Rb2Ga(IO3)6 (R-3) by DFT-HSE06 -> calculated spin-resolved band gap (one channel) 4.76 eV
triclinic SrCa7Mn8O21 (P1) by DFT-HSE06 -> calculated spin-resolved band gap (one channel) 3.85 eV
Ba4AlP4 (P42/nmc) by DFT-HSE06 -> calculated spin-resolved band gap (one channel) 1.45 eV
rhombohedral CeCr4Se8 (R-3m) by DFT-HSE06 -> calculated spin-resolved band gap (one channel) 2.00 eV
Mn2ScZrS6 (R3) by DFT-HSE06 -> calculated spin-resolved band gap (one channel) 2.48 eV
cubic CaCo4As12 (Im-3) by DFT-HSE06 -> calculated spin-resolved band gap (one channel) 0.68 eV
Ca3Gd2Sb3O14 (C2/m) by DFT-HSE06 -> calculated spin-resolved band gap (one channel) 4.60 eV
tetragonal GaCr2O6 (P42/mnm) by DFT-HSE06 -> calculated spin-resolved band gap (one channel) 3.48 eV
K2CdNpO6 (Fm-3m) by DFT-HSE06 -> calculated spin-resolved band gap (one channel) 2.88 eV
NiMn2S4 (C2/m) by DFT-HSE06 -> calculated spin-resolved band gap (one channel) 2.28 eV
hexagonal K5V3Br12 (P-62m) by DFT-HSE06 -> calculated spin-resolved band gap (one channel) 5.28 eV
monoclinic Tl2Mn2TiS6 (C2/m) by DFT-HSE06 -> calculated spin-resolved band gap (one channel) 1.54 eV